Compound	Symmetry	Theory	Result
U$_2$RuSb$_4$	P$\bar{4}$m2	r2SCAN+rVV10	volume of the unit cell (7 atoms) 178.4 Å³
Li$_8$Ta$_3$W$_2$Sb$_5$O$_{30}$	P1	r2SCAN meta-GGA	volume of the unit cell 514.1 Å³; number of atoms in the cell 48
Li$_2$YGaTe$_4$	I$\bar{4}$	DFT-LDA	volume of the unit cell 503.2 Å³; number of formula units Z 2; volume per atom 31.45 Å³
NaSmP$_2$S$_6$	P2$_1$/c	r2SCAN meta-GGA	volume of the unit cell (Z = 4) 891.2 Å³
Sc$_6$WO$_{12}$	R$\bar{3}$	r2SCAN meta-GGA	volume of the unit cell (hexagonal axes) 645.8 Å³; number of formula units Z 3
rock-salt ZnO	-	r2SCAN meta-GGA	volume of the unit cell (8 atoms) 77.84 Å³; volume per atom 9.730 Å³
Ta$_4$ReMo$_2$Ir	Pmmm	DFT-LDA	volume of the unit cell 126.9 Å³; number of atoms in the cell 8
HgHfTiAg	Cmm2	TM	volume of the unit cell 151.0 Å³; number of formula units Z 2
CsV$_3$Bi$_4$Sb	P6/mmm	r2SCAN meta-GGA	volume of the unit cell (9 atoms) 270.7 Å³
LiSbS2	P21/m	r2SCAN meta-GGA	volume of the unit cell (Z = 2) 175.8 Å³; volume per atom 21.98 Å³
PbHgO$_2$	R$\bar{3}$m	DFT (PBEsol)	volume of the unit cell (hexagonal axes, Z = 3) 245.3 Å³
Li4MgFeN4	Pmmn	r2SCAN meta-GGA	volume of the unit cell (20 atoms) 202.4 Å³
NaLiMgZrSe4	P2/m	CHGNet 0.3.0 (machine-learned potential)	volume of the unit cell (Z = 1) 180.8 Å³; volume per atom 22.59 Å³
Zr$_4$Ta$_4$SiGe$_3$	Amm2	HSE06 hybrid DFT	volume of the unit cell 442.3 Å³; number of formula units Z 2
Ag2S	P212121	r2SCAN+rVV10	volume of the unit cell (Z = 4) 215.2 Å³
InAlP$_2$	P3m1	PET-OMat-S (machine-learned potential)	volume of the unit cell 94.00 Å³; number of formula units Z 1
CaCd$_2$ZnSe$_4$	R3m	DFT-LDA	volume of the unit cell (hexagonal axes, 24 atoms) 656.5 Å³
CrTeI	Imma	r2SCAN+rVV10	volume of the unit cell 697.7 Å³; number of atoms in the cell 24
MgHf$_2$Au$_3$	P4/mmm	DFT (PBEsol)	volume of the unit cell (Z = 1) 109.8 Å³; volume per atom 18.30 Å³
SnGeSe2	P4/mmm	DFT-LDA	volume of the unit cell (4 atoms) 93.79 Å³
NaAg$_4$Sb$_2$	R$\bar{3}$m	r2SCAN meta-GGA	volume of the unit cell (hexagonal axes, 21 atoms) 479.4 Å³
Ti	P6/mmm	DFT (PBE)	volume of the unit cell 51.47 Å³; number of atoms in the cell 3
Rb2BrI	R-3m	DFT (PBEsol)	volume of the unit cell (hexagonal axes, 12 atoms) 530.1 Å³
InGa2AlAs4	P-4m2	PBE+D3	volume of the unit cell 197.5 Å³; number of atoms in the cell 8; volume per atom 24.68 Å³
Hf$_3$Se$_2$	P6$_3$/mmc	r2SCAN+rVV10	volume of the unit cell 200.4 Å³; number of atoms in the cell 10
SnSi$_5$C$_6$	P3m1	PBE+D3	volume of the unit cell 135.5 Å³; number of atoms in the cell 12
MgAs2	I4122	PET-OMAD-S (machine-learned potential)	volume of the unit cell 283.8 Å³; number of atoms in the cell 12
Ba$_2$O$_8$I$_3$Br	C2	SevenNet-l3i5 (machine-learned potential)	volume of the unit cell 651.1 Å³; number of formula units Z 2
CaPd$_2$As$_2$P$_2$	Immm	HSE06 hybrid DFT	volume of the unit cell (Z = 2) 289.6 Å³
TiVF$_6$	Fm$\bar{3}$m	HSE06 hybrid DFT	volume of the unit cell 482.2 Å³; number of atoms in the cell 32
In4GaBP3As3	Cm	r2SCAN meta-GGA	volume of the unit cell 559.2 Å³; number of atoms in the cell 24
Cs2Mo3As3	P-6m2	r2SCAN+rVV10	volume of the unit cell 444.5 Å³; number of formula units Z 2